* Sc₃CoC₄ [Immm]: r2SCAN (remark: metallic, and in good metals electrons carry most of the heat) B/G 1.39, longitudinal speed of sound 8.88 km s⁻¹, transverse elastic wave velocity vt 5.38 km s⁻¹, average elastic wave velocity vm 5.95 km s⁻¹, ΘD 795 K, κL,min 2.2 W/m-K